Calculated properties

Formula, Symmetry, Method, Remark, Energy released on reaction with solid magnesium [eV per Mg atom]
La9In3O2, P-3m1, r2SCAN meta-GGA, the crystal is unstable, 0.36